[r2SCAN+rVV10] trigonal Ti3MoS4Se4 [P3m1]: unit-cell volume (12 atoms) = 247.3 Å³, volume per atom = 20.60 Å³
[r²SCAN] rhombohedral Ga4PN2Sb [R3m]: volume of the conventional unit cell (hexagonal axes) = 421.2 Å³, number of atoms in the cell = 24